crystal, space group, system, theory, remark, result
glassy W₆₄Ni₃₆, -, -, DFT (r2SCAN), a learned potential made the glass; some cells are partly ordered, states at Fermi level 0.78 per eV per atom; bare Sommerfeld coefficient 2.2 ×10⁻⁴ k_B/K per atom
Ba₂PtBi₆, P3̄m1, -, r²SCAN+rVV10, -, energy above hull 97 meV/atom; cohesive energy 3.41 eV/atom; states at Fermi level 0.69 per eV per atom; unenhanced Sommerfeld coefficient 14.58 mJ/(mol K²); density 9.96 g/cm³; formation energy with spin-orbit coupling -0.538 eV/atom
Sc4GaBiO, Cmcm, -, DFT (r2SCAN), -, energy above hull 88 meV/atom; cohesive energy 4.78 eV/atom; states at Fermi level 0.57 per eV per atom; unenhanced Sommerfeld coefficient 9.38 mJ/(mol K²); density 5.68 g/cm³; formation energy with spin-orbit coupling -1.331 eV/atom
Co₅Ga₈, Pm3̄m, "double counting: fixed, bands: pbesol, kelvin: 600", PBEsol+DMFT at 600 K with a fixed double counting, -, "magnetic ions' share of the states at the poorer edge of the gap by DMFT, taken as 0 if there is no gap or a wide band sets it 0.00 %; electronic heat capacity coefficient by DMFT 29 mJ/(mol K²)"
Ba₂Sr₅Bi₃O₂, I4/mmm, -, r²SCAN+rVV10, -, energy above hull 32 meV/atom; cohesive energy 4.06 eV/atom; states at Fermi level 0.35 per eV per atom; unenhanced Sommerfeld coefficient 10.0 mJ/(mol K²); density 6.09 g/cm³; formation energy with spin-orbit coupling -1.752 eV/atom
Ca₂RhIn₃, P6₃/mmc, -, DFT (r2SCAN), -, energy above hull 39 meV/atom; cohesive energy 3.38 eV/atom; states at Fermi level 0.48 per eV per atom; unenhanced Sommerfeld coefficient 6.84 mJ/(mol K²); density 6.27 g/cm³
Cu3Ga, I4/mmm, -, DFT (r2SCAN), -, energy above hull 7 meV/atom; cohesive energy 3.73 eV/atom; states at Fermi level 0.28 per eV per atom; unenhanced Sommerfeld coefficient 2.60 mJ/(mol K²); density 8.91 g/cm³
InSb₂S₄Cl, C2/m, -, r²SCAN+rVV10, -, vibrational entropy (50 K) 39.2 J/(mol K); vibrational entropy (100 K) 102.4 J/(mol K); vibrational entropy (200 K) 205.6 J/(mol K); vibrational entropy (298 K) 277.6 J/(mol K); vibrational entropy (600 K) 411.2 J/(mol K); vibrational entropy (1000 K) 512.0 J/(mol K)
Sc₃S, Cmcm, -, DFT (r2SCAN), -, isochoric heat capacity (50 K) 16.4 J/(mol K); isochoric heat capacity (100 K) 53.2 J/(mol K); isochoric heat capacity (200 K) 83.6 J/(mol K); isochoric heat capacity (298 K) 92.0 J/(mol K); isochoric heat capacity (600 K) 97.6 J/(mol K); isochoric heat capacity (1000 K) 99.2 J/(mol K)
V₄CrAl₃, Pmmm, -, DFT (r2SCAN), -, cohesive energy 4.33 eV/atom; states at Fermi level 0.63 per eV per atom; unenhanced Sommerfeld coefficient 11.84 mJ/(mol K²); density 4.87 g/cm³
Ni5Ga2Al, I4/mmm, -, DFT (r2SCAN), -, energy above hull 58 meV/atom; cohesive energy 4.44 eV/atom; states at Fermi level 0.50 per eV per atom; unenhanced Sommerfeld coefficient 9.52 mJ/(mol K²); density 8.33 g/cm³
TiMoN₂, P4/mmm, -, DFT (r2SCAN), -, energy above hull 195 meV/atom; cohesive energy 6.02 eV/atom; states at Fermi level 0.47 per eV per atom; unenhanced Sommerfeld coefficient 4.44 mJ/(mol K²); density 7.23 g/cm³
WCrB₂, I4̄m2, -, DFT (r2SCAN), -, energy above hull 0.0 meV/atom; cohesive energy 6.36 eV/atom; states at Fermi level 0.27 per eV per atom; unenhanced Sommerfeld coefficient 2.56 mJ/(mol K²); density 11.25 g/cm³; formation energy with spin-orbit coupling -0.395 eV/atom
TiPtAuAl, F4̄3m, -, DFT (r2SCAN), -, energy above hull 105 meV/atom; cohesive energy 5.07 eV/atom; states at Fermi level 0.60 per eV per atom; unenhanced Sommerfeld coefficient 5.68 mJ/(mol K²); density 12.26 g/cm³; formation energy with spin-orbit coupling -0.733 eV/atom
Ni₄AuAl₃, P4/mmm, -, PBEsol+DMFT, -, electronic heat capacity coefficient γ 10.840 mJ/(mol K²)
NbW, Cmme, -, PET-OMAD-S (machine-learned potential), -, lowest optical phonon at the zone centre (negative if imaginary) 91.04 cm⁻¹; mean linear thermal expansion coefficient at 300 K 5.736 10⁻⁶/K; mean Grüneisen parameter at 300 K 1.518; heat capacity at constant pressure at 300 K 47.84 J/(mol K); entropy at 298.15 K 67.22 J/(mol K)
TaFeRhZn, F-43m, "(110) surface, 6.4 Å film", PBEsol+DMFT, -, electronic heat capacity coefficient γ 17.204 mJ/(mol K²)
79HfO₂–9.2SiO₂–9.2ZrO₂–2.6Ta₂O₅ glass (mol%), -, -, r²SCAN+rVV10, a learned potential made the glass, vibrational entropy at 300 K 2.35 k_B per atom; zero-point energy 71.3 meV/atom
Pd₃Ge, Fm3̄m, -, PBEsol+DMFT, -, electronic heat capacity coefficient γ 3.896 mJ/(mol K²)
Sc₂RuSnC, P4/mmm, -, DFT (r2SCAN), -, energy above hull 99 meV/atom; cohesive energy 5.63 eV/atom; states at Fermi level 0.51 per eV per atom; unenhanced Sommerfeld coefficient 5.95 mJ/(mol K²); density 6.43 g/cm³; formation energy with spin-orbit coupling -0.585 eV/atom
In₄Co₄BiSb₃, P4̄3m, "ε_[110] = -1%, uniaxial", PBEsol+DMFT, -, electronic heat capacity coefficient γ 15.94 mJ/(mol K²)
Sr₄RhPd, C2/c, -, DFT (r2SCAN), -, energy above hull 45 meV/atom; cohesive energy 3.08 eV/atom; states at Fermi level 0.54 per eV per atom; unenhanced Sommerfeld coefficient 7.62 mJ/(mol K²); density 4.67 g/cm³
Sc₂TiN₃, Immm, -, PBEsol+DMFT, -, electronic heat capacity coefficient γ 3.528 mJ/(mol K²)
wurtz-stannite AgCd₂GaS₄, -, -, DFT (r2SCAN), -, vibrational entropy (50 K) 50.4 J/(mol K); vibrational entropy (100 K) 113.6 J/(mol K); vibrational entropy (200 K) 213.6 J/(mol K); vibrational entropy (298 K) 284.0 J/(mol K); vibrational entropy (600 K) 416.8 J/(mol K); vibrational entropy (1000 K) 517.6 J/(mol K)
RhGeO₄, Cmmm, "ε_[010] = -1%, uniaxial", PBEsol+DMFT, -, electronic heat capacity coefficient γ 13.962 mJ/(mol K²)
CaFeAl₉, P6₃/mmc, -, DFT (r2SCAN), -, energy above hull 15 meV/atom; cohesive energy 3.73 eV/atom; states at Fermi level 0.29 per eV per atom; unenhanced Sommerfeld coefficient 7.6 mJ/(mol K²); density 2.93 g/cm³
Tb₂OSeF₂, P6₃/m, -, DFT (r2SCAN), -, vibrational entropy (50 K) 13.2 J/(mol K); vibrational entropy (100 K) 47.4 J/(mol K); vibrational entropy (200 K) 112.8 J/(mol K); vibrational entropy (298 K) 162.6 J/(mol K); vibrational entropy (600 K) 259.8 J/(mol K); vibrational entropy (1000 K) 334.8 J/(mol K)
InAlN2, Pna21, -, DFT (r2SCAN), -, vibrational entropy (50 K) 3.6 J/(mol K); vibrational entropy (100 K) 14.8 J/(mol K); vibrational entropy (200 K) 40.0 J/(mol K); vibrational entropy (298 K) 64.0 J/(mol K); vibrational entropy (600 K) 120.4 J/(mol K); vibrational entropy (1000 K) 168.0 J/(mol K)
CoCu2Al2, I4/mmm, -, PBEsol+DMFT, -, electronic heat capacity coefficient γ 46.995 mJ/(mol K²)
Fe₅Si₇, I4mm, "(001)-plane biaxial strain: -3%, cell clamped out of plane", PBEsol+DMFT, -, electronic heat capacity coefficient γ 42.28 mJ/(mol K²)
Fe₃NiP₄, Pm, -, DFT (r2SCAN), -, energy above hull 32 meV/atom; cohesive energy 4.45 eV/atom; states at Fermi level 0.26 per eV per atom; unenhanced Sommerfeld coefficient 4.96 mJ/(mol K²); density 6.29 g/cm³
Sc₃Zr₃MnSb₂, P6̄2m, -, DFT (r2SCAN), -, energy above hull 59 meV/atom; cohesive energy 4.71 eV/atom; states at Fermi level 0.58 per eV per atom; unenhanced Sommerfeld coefficient 12.33 mJ/(mol K²); density 5.95 g/cm³; formation energy with spin-orbit coupling -0.550 eV/atom